DFT results

Calculations on Ca3Pd2Sn7 in Cmmm with r2SCAN meta-GGA yield a calculated band-gap energy of 0.00 eV.